Task: estimate the r2SCAN result for CuAg9 in Pmmm, No. 47.
Answer: unit cell volume (Z = 1) 167.4 Å³

Q: What does PBEsol give for K2Pt8Ge in Amm2, No. 38?
A: The volume of the conventional unit cell (22 atoms) is 409.9 Å³.

Q: What does r2SCAN+U give for Li4Co3CrO8 in R-3m, No. 166?
A: The volume of the unit cell (hexagonal axes) is 390.7 Å³ and the number of formula units Z is 3.

Task: estimate the LDA result for ZrTiCo2P2 in P-4m2, No. 115.
Answer: volume of the conventional unit cell 82.28 Å³ and number of formula units Z 1

Q: What does r2SCAN give for La2Ni2Se in R-3m, No. 166?
A: The volume of the unit cell (hexagonal axes, Z = 3) is 348.2 Å³ and the volume per atom is 23.21 Å³.

Task: estimate the PET-OMat-S (machine-learned potential) result for PbCd3TeSSe2 in Cm.
Answer: unit cell volume (Z = 2) 511.5 Å³ and volume per atom 31.97 Å³

Q: What does r2SCAN give for Ba3Au4Zn7 in C2/m, No. 12?
A: The unit cell volume (28 atoms) is 632.2 Å³.

Task: estimate the PBEsol result for Co3NiSi8 in Cmmm, No. 65.
Answer: unit cell volume (Z = 2) 301.5 Å³ and volume per atom 12.56 Å³